r2SCAN with HSE06 band edges predicts that a missing oxygen atom in triclinic MoNb2O8 (space group P1, no. 1) (1a position with (x, y, z) = (1.0, 0.55, 0.0)) (remark: further charges may be stable) has a no. of unpaired electrons for defect charge +2 of 0.00 and a no. of unpaired electrons for defect charge +1 of 1.